First-principles data

GGA-PBEsol predicts that As2 Na2 Th1 in No. 164 (fixed Na2ThP2 cell) has a Voigt–Reuss–Hill shear modulus of 29.93 GPa, a VRH-averaged elastic modulus E of 77.78 GPa, an elastic stiffness constant C11 of 114.5 GPa, an elastic stiffness constant C12 of 45.79 GPa and an elastic stiffness constant C13 of 45.52 GPa. r²SCAN predicts that O3 Ru1 Sr1 in No. 11 has an energy separation to the next valence band of the same spin of 0.15 eV. HSE gives Ta on Hf's site next to a vacancy of O in HfZrO4 in Pc (an ordered alloy) a total magnetisation (charge state +3) of 0 Bohr magnetons, a total magnetisation (charge state +1) of 0 Bohr magnetons, a total magnetisation (charge state 0) of 1 Bohr magnetons, a total magnetisation (charge state -1) of 0 Bohr magnetons, a total magnetisation (charge state -2) of 1 Bohr magnetons and a total magnetisation (charge state -3) of 0 Bohr magnetons. r²SCAN predicts that VNi4Rh2 in P1 has a shortest Ni–Ni distance of 2.46 Å, a distance between the nearest vanadium and rhodium atoms of 2.48 Å and a distance between the nearest nickel and rhodium atoms of 2.49 Å.